Calculated properties

formula & symmetry & functional & remark & formation energy [eV per atom] \\
\hline
C₃₂H₂₀Cl₄F₆N₄NiS₂ & P-1, #2 & r2SCAN+rVV10 & - & -0.14 \\
AlGa₃CuNi₃ & R3, #146 & r²SCAN & - & -0.38 \\
ScBO3 & C2/c & r²SCAN & - & -3.24 \\
palmierite-type barium orthovanadate & - & r²SCAN & - & -3.09 \\
Nb₂CuTl₃Se₁₂ & P2₁/c, #14 & HSE06, corrected for spin-orbit coupling & it relaxed far from the starting structure & -0.51 \\
Nb₃Ta₃As₃Sb₂P & C2, #5 & optPBE-vdW & - & -0.38 \\
RuNaCs₂F₆ & Fm-3m, #225 & r²SCAN & - & -2.65 \\
GaBaLiF₆ & P312, #149 & r²SCAN & - & -3.44 \\
ZnAg₂₄Ca₇F₄₈ & Cmm2, #35 & r²SCAN & - & -2.02 \\
Ga₂Ca₅As₆ & Pbam, #55 & r²SCAN & - & -1.13 \\
Al₅Ga₃Fe₂ & R-3m, #166 & r²SCAN & - & -0.05 \\
Cu₄MgSi₂ & R-3m, #166 & r²SCAN & - & -0.05 \\
Zn₂CdRb₂O₄ & C2/m, #12 & r²SCAN & - & -1.45 \\
NpAc₃Ca₂N₆ & P-1, #2 & r²SCAN & - & -1.30 \\
LaAuSn2 & Immm & r²SCAN & - & -0.67 \\
AlBAs₂ & I-42d, #122 & HSE & - & -0.22 \\
RuLiNaCl₆ & P-31c, #163 & r²SCAN & - & -1.33 \\
IrRh₂Co₂Ca₂B₄ & Fmmm, #69 & r²SCAN & - & -0.53 \\
Al₂Co₅V & R-3m, #166 & MACE-MPA-0 (machine-learned potential) & - & -0.33 \\
CrVB₂ & Amm2, #38 & GGA-PBEsol & - & -0.74 \\
LaRh2In & P63/mmc & r²SCAN & - & -0.65 \\
Zn₃As₂O₈ & P-1, #2 & HSE & - & -1.44 \\
tetragonal FeTe & P4/nmm & vdW-DF2 & - & -0.04 \\
ScSi2 & Cmcm & GAM & doubtful: it relaxed to a cell whose proportions differ from the given one's by over 8% & -0.69 \\